| Compound | Symmetry | Functional | Atomic volume [Å³ per atom] |
|---|---|---|---|
| PtIrTiMg | I-4m2 | r2SCAN | 15.0 |
| ordered Sn0.4Si0.1Ge0.5 | Imm2 | LDA | 26.6 |